Compound  Symmetry  Functional  Result
Ni₃MgCa₄Si₈O₂₄  C2  r2SCAN+U  unit cell volume (Z = 2) 876.0 Å³
wurtzite zinc telluride  -  optB88-vdW  unit-cell volume 120.2 Å³; number of atoms in the cell 4
Na2LiWO3Br3  R3  HSE06  cell volume V (hexagonal axes, Z = 3) 592.9 Å³
YB₂C₂  P4/mbm  r²SCAN  cell volume V 102.1 Å³; number of formula units Z 2
MgCdIn₄S₈ (magnesium cadmium indium sulfide)  F4̄3m  PET-OMAD-S (machine-learned potential)  volume of the conventional unit cell 1262 Å³; number of formula units Z 4
β-germanium nitride  -  LDA  cell volume V (Z = 2) 171.6 Å³
Ga₃BSb₄  P3m1  PET-MAD-S 1.6 (machine-learned potential)  unit cell volume (Z = 1) 208.3 Å³
Rb₃NiO₆  P1̄  r2SCAN+U  unit cell volume (20 atoms) 400.2 Å³
GaIn₂PAs₂  Imm2  PBEsol  conventional cell volume (12 atoms) 303.1 Å³
Al₂PSb  Ima2  SevenNet-0+D3(BJ) (machine-learned potential)  unit cell volume 767.7 Å³; number of formula units Z 8
CuCd₂GaS₄ (copper cadmium gallium sulfide)  I4̄2m  r²SCAN  cell volume (Z = 2) 348.8 Å³
NpCs₂Br₄Cl₂  C2/m  r2SCAN+U  unit-cell volume (18 atoms) 662.9 Å³